rhombohedral ordered Na0.5Li0.5TaO3 (R3), neutral helium interstitial defect, pure-element reservoirs, 40-atom supercell; GGA-PBEsol; E_f 1.0 eV